crystal	space group	method	result
CrReS4	P2/m	DFT-PBEsol	cell volume V 87.55 Å³; number of formula units Z 1
ScZrCoSi2	C2/m	DFT-PBEsol	cell volume V 311.0 Å³; number of atoms in the cell 20
Zn2InNO2	Cmc21	DFT (LDA)	cell volume V 302.2 Å³; number of formula units Z 4
Nb2Ag	P4/nmm	DFT-PBEsol	cell volume V (6 atoms) 103.8 Å³
ScNbCo2	P4/mmm	DFT-r2SCAN	cell volume V (4 atoms) 60.60 Å³; volume per atom 15.15 Å³
CdZn3Te4	P-43m	MACE-MPA-0 (machine-learned potential)	cell volume V 252.0 Å³; number of formula units Z 1
Al2InGa5As8	Cm	DFT (LDA)	cell volume V 731.4 Å³; number of formula units Z 2
ζ-niobium pentoxide	-	PET-OMAD-S (machine-learned potential)	cell volume V (28 atoms) 336.9 Å³; volume per atom 12.03 Å³
SrBeO2	Cmce	DFT-r2SCAN	cell volume V 366.1 Å³; number of formula units Z 8
YZrCo2	P4/mmm	DFT-r2SCAN	cell volume V 71.36 Å³; number of atoms in the cell 4
Ru3CoNiAl5	P4mm	DFT-PBEsol	cell volume V (10 atoms) 125.7 Å³; volume per atom 12.57 Å³
WSn3S2Se6	P3m1	r²SCAN+rVV10	cell volume V 283.6 Å³; number of formula units Z 1
GdNiAl9	P6_3/mmc	PBE+U	cell volume V (22 atoms) 387.2 Å³
Ag2CdSiS2Te2	Fmm2	HISS+SOC	cell volume V 851.6 Å³; number of atoms in the cell 32
L12 TiAl3	Pm-3m	DFT-r2SCAN	cell volume V 61.92 Å³; number of atoms in the cell 4
YVO3	Pm-3m	DFT-PBEsol	cell volume V 53.59 Å³; number of atoms in the cell 5